crystal & space group & theory & remark & result \\
\hline
monoclinic CoPt$_{2}$Mg & C2/m, #12 & SOGGA & another spin order may be lower & net moment 2.09 μB/formula unit \\
monoclinic HfCs$_{2}$Te$_{3}$ & P2$_{1}$/c, #14 & r2SCAN+rVV10 & - & magnetic moment per formula unit 0.00 μB \\
Hg2ZnS3 & Cmc21 & HSE06 & - & total magnetic moment per formula unit 0.00 μB \\
orthorhombic Co$_{2}$IrMo & Ama2, #40 & r²SCAN & another spin order may be lower & magnetic moment 1.90 μB/formula unit \\
CrCo2Si & Fm-3m & r²SCAN & - & total magnetic moment 4.00 μB/formula unit \\
monoclinic ScY$_{2}$Rb$_{3}$Se$_{6}$ & C2/m, #12 & r²SCAN & - & total spin moment 0.00 μB/formula unit \\
monoclinic Y$_{3}$CO & C2, #5 & r²SCAN & - & total spin moment 0.00 μB per formula unit \\
cubic K$_{2}$GeBr$_{6}$ & Fm$\bar{3}$m, #225 & HSE06+D3 & - & net moment per formula unit 0.00 μB \\